compound & symmetry & functional & result \\
\hline
Cr$_2$ThB$_6$ & No. 71 & r²SCAN & ΔE$_{hull}$ 0.0 meV atom⁻¹; cohesive energy 6.12 eV atom⁻¹; D(E$_F$) 0.29 per eV per atom; γ$_{bare}$ 6.12 mJ/(mol K²); calculated density 7.84 g cm⁻³; ΔE$_f$ with SOC -0.551 eV atom⁻¹ \\
AlPt$_2$CeSi & No. 129 & r²SCAN & ΔE$_{hull}$ 0.0 meV atom⁻¹; cohesive energy 5.91 eV atom⁻¹; D(E$_F$) 0.66 per eV per atom; γ$_{bare}$ 7.80 mJ/(mol K²); calculated density 10.57 g cm⁻³; ΔE$_f$ with SOC -1.183 eV atom⁻¹ \\
Rh$_2$CeTl$_3$S$_6$ & No. 12 & r²SCAN & ΔE$_{hull}$ 70 meV atom⁻¹; cohesive energy 4.11 eV atom⁻¹; D(E$_F$) 0.26 per eV per atom; γ$_{bare}$ 7.3 mJ/(mol K²); calculated density 7.13 g cm⁻³; ΔE$_f$ with SOC -0.849 eV atom⁻¹ \\
CuLa$_3$N & No. 62 & r²SCAN & ΔE$_{hull}$ 0.0 meV atom⁻¹; cohesive energy 4.80 eV atom⁻¹; D(E$_F$) 0.60 per eV per atom; γ$_{bare}$ 7.05 mJ/(mol K²); calculated density 6.62 g cm⁻³ \\
Cu$_2$PtLa$_8$ & No. 12 & r²SCAN & ΔE$_{hull}$ 39 meV atom⁻¹; cohesive energy 4.36 eV atom⁻¹; D(E$_F$) 0.88 per eV per atom; γ$_{bare}$ 22.9 mJ/(mol K²); calculated density 7.21 g cm⁻³; ΔE$_f$ with SOC -0.274 eV atom⁻¹ \\
Al$_4$PtLa & No. 63 & r²SCAN & ΔE$_{hull}$ 33 meV atom⁻¹; cohesive energy 4.79 eV atom⁻¹; D(E$_F$) 0.33 per eV per atom; γ$_{bare}$ 4.62 mJ/(mol K²); calculated density 6.25 g cm⁻³; ΔE$_f$ with SOC -0.789 eV atom⁻¹ \\
MnMo$_3$Nb$_4$ & No. 123 & r²SCAN & ΔE$_{hull}$ 37 meV atom⁻¹; cohesive energy 5.80 eV atom⁻¹; D(E$_F$) 0.61 per eV per atom; γ$_{bare}$ 11.52 mJ/(mol K²); calculated density 9.04 g cm⁻³ \\
KCuHfTeSe2 & P21/m & r2SCAN+rVV10 & ΔE$_{hull}$ 0.0 meV atom⁻¹; cohesive energy 4.46 eV atom⁻¹; D(E$_F$) 0.07 per eV per atom; γ$_{bare}$ 1.02 mJ/(mol K²); calculated density 6.11 g cm⁻³; ΔE$_f$ with SOC -1.177 eV atom⁻¹ \\
ZnPd$_4$Ba$_2$Sb$_3$ & No. 115 & r²SCAN & ΔE$_{hull}$ 36 meV atom⁻¹; cohesive energy 3.79 eV atom⁻¹; D(E$_F$) 0.47 per eV per atom; γ$_{bare}$ 11.2 mJ/(mol K²); calculated density 7.95 g cm⁻³; ΔE$_f$ with SOC -0.824 eV atom⁻¹ \\
Sn$_2$PtBaGe & No. 107 & r²SCAN & ΔE$_{hull}$ 1 meV atom⁻¹; cohesive energy 4.34 eV atom⁻¹; D(E$_F$) 0.29 per eV per atom; γ$_{bare}$ 3.40 mJ/(mol K²); calculated density 8.47 g cm⁻³; ΔE$_f$ with SOC -0.704 eV atom⁻¹ \\
SnAg$_2$La$_3$ & No. 65 & r²SCAN & ΔE$_{hull}$ 72 meV atom⁻¹; cohesive energy 3.93 eV atom⁻¹; D(E$_F$) 0.82 per eV per atom; γ$_{bare}$ 11.64 mJ/(mol K²); calculated density 7.18 g cm⁻³; ΔE$_f$ with SOC -0.462 eV atom⁻¹ \\
PaTcIn & C2/m & r²SCAN & ΔE$_{hull}$ 0.0 meV atom⁻¹; cohesive energy 5.39 eV atom⁻¹; D(E$_F$) 0.57 per eV per atom; γ$_{bare}$ 4.02 mJ/(mol K²); calculated density 11.12 g cm⁻³; ΔE$_f$ with SOC -0.371 eV atom⁻¹ \\